* AlIn4P4Sb (R3m, No. 160), +1% uniaxial strain along [0001], other dimensions held: MACE-MPA-0 (machine-learned potential) energy difference ΔE with respect to the unstrained lattice 0.902 meV atom⁻¹, uniaxial stress (tension positive) 1.059 GPa
* Ag2AuLa5 (I4/mcm, No. 140): DFT (r2SCAN) silver electric field gradient (V_zz) 11.2 ×10²¹ V/m², Ag quadrupolar asymmetry parameter η_Q 0.58